| Crystal | System | experimental value | Theory | Lowest Γ-point phonon frequency excluding acoustic modes (imaginary reported as negative) [cm^-1] | Grüneisen coefficient at a temperature of 300 K | Heat capacity at 300 K under constant pressure [J/(mol K)] | Entropy (298.15 K) [J/(mol K)] |
|---|---|---|---|---|---|---|---|
| palladinite (palladium oxide) (PdO) | 5 GPa | PdO (P42/mmc) at ambient pressure: heat capacity = 7.53 cal/(mol K) (298 K), standard entropy = 39.3 J/(mol K) (298 K) | DFT-PBEsol | 160.2 | 0.997 | 37.78 | 39.48 |